DFT results

formula, symmetry, case, method, remark, result
thallium antimony telluride, "R-3m, No. 166", -, r2SCAN+rVV10, -, root-mean-square displacement of Tl along one axis at 298 K 0.149 Å; root-mean-square displacement of Sb along one axis at 298 K 0.129 Å; root-mean-square displacement of Te along one axis at 298 K 0.106 Å
niobium dioxide, "C2, No. 5", evaluated at temperature T = 600 K, DFT (r2SCAN), -, frequency at which the normalised accumulated lattice thermal conductivity reaches 50% 65 cm-1; frequency at which the normalised accumulated lattice thermal conductivity reaches 90% 233 cm-1
C14H18CuMo4N10O13, P-1, -, r2SCAN+SOC, -, m_L(Cu) with the spin axis along [0.90 0.42 1] 0.021 μ_B; m_L(Cu) with the spin axis along [0.22 1 −0.63] 0.031 μ_B
MgAl2TiO6, R-3, -, hybrid DFT (HSE06), doubtful, harmonic average of the effective mass of holes over crystal directions 1.102 m_0
ordered In0.625Ga0.375As, "Pmm2, No. 25", "Pmm2 ordering, 54% unlike pairs", SCAN+rVV10, doubtful: it includes the strain energy of another functional's geometry, formation energy from the elements -0.30 eV atom⁻¹
C16H13ClINO, P-1, -, r2SCAN+rVV10 shifted to the HSE06 gap, -, long-wavelength refractive index 1.86; ε_∞ 3.46; 589 nm refractive index 1.93; birefringence Δn at long wavelengths 0.218; birefringence at a wavelength of 589 nm 0.255; V_d 15
Ag2MgSnSe4, I-4, holes, r2SCAN+SOC, "The undoped crystal's own electrons and holes change the coefficient by 10 μV/K or more up to 10¹⁹ per cm³ at 900 K, and the second set's often at heavier doping and lower temperature too. Those values hang on the gap, and on giving electrons and holes the same relaxation time. r2SCAN usually makes a gap too narrow. HSE06 gives these bands a gap of 1.27 eV", (PF/τ)_max (300 K) 8.6 ×10¹⁰ W/(m K² s); (PF/τ)_max (600 K) 26 ×10¹⁰ W/(m K² s); (PF/τ)_max (900 K) 41 ×10¹⁰ W/(m K² s)
AgInSnTe4, "I-4, No. 82", -, DFT-PBEsol, -, conduction-band effective mass 0.05 m_0
RhGeS, "P2_1, No. 4", -, DFT (r2SCAN), -, Bader partial charge averaged over Rh sites -0.04 e; Bader partial charge averaged over Ge sites 0.59 e; Bader partial charge averaged over S sites -0.55 e
Ba6Cu2In, "Immm, No. 71", -, DFT (r2SCAN), -, number of interstitial electrons per formula unit 0.30
Ti4CoPd, "P4/mmm, No. 123", -, DFT-PBEsol, -, magnetization M 0.06 μ_B/atom
RuPd3Al4, "Im-3m, No. 229", -, PET-OMAD-S (machine-learned potential), -, K_0 171 GPa
NiCu7, "Fm-3m, No. 225", -, hybrid DFT (HSE06), -, average DOS within approximately ±0.2 eV of the Fermi level 0.206 states/eV per atom
Tl3MoBr2Cl6, "P-1, No. 2", -, r2SCAN+U+rVV10 shifted to the HSE06 gap, -, long-wavelength refractive index 2.22; ε_∞ 4.92; 589 nm refractive index 2.39; birefringence Δn at long wavelengths 0.249; birefringence at a wavelength of 589 nm 0.306; direct absorption onset at α = 1 μm⁻¹ 1.56 eV
Na3Sr3GaP4, "P6_3mc, No. 186", -, r2SCAN+rVV10, -, average Bader volume of Na 11.2 Å3; average Bader volume of Sr 19.8 Å3; average Bader volume of Ga 14.5 Å3; average Bader volume of P 42.3 Å3
monoclinic zirconia, -, gallium–titanium complex (Ga_{Zr}–Ti_{Zr}), hybrid DFT (HSE06), the host may rearrange around Ga_Zr–Ti_Zr(+1); a level of Ga_Zr–Ti_Zr may be missing, transition level ε(+1/0) measured from the VBM 0.62 eV; transition level ε(+1/0) measured down from the CBM 4.59 eV